First-principles data

Y3RuO6 (R-3) by DFT-HSE06 → highest Γ-point phonon frequency without LO–TO splitting (HSE06) 677 cm^-1, maximum IR mode intensity calculated with HSE06 2910 km/mol per formula unit, volume-normalized sum of all IR mode intensities calculated with HSE06 67.41 km/mol per Å³, HSE06 intensity of the strongest IR band as a share of the total IR intensity 33 %, frequency ω of the mode with the highest IR intensity at the HSE06 level 399 cm^-1
NaCuO2 (C2/m, no. 12) by DFT-HSE06 → highest Γ-point phonon frequency without LO–TO splitting (HSE06) 699 cm^-1, maximum IR mode intensity calculated with HSE06 1311 km/mol per formula unit, volume-normalized sum of all IR mode intensities calculated with HSE06 38.88 km/mol per Å³, HSE06 intensity of the strongest IR band as a share of the total IR intensity 73 %, frequency ω of the mode with the highest IR intensity at the HSE06 level 605 cm^-1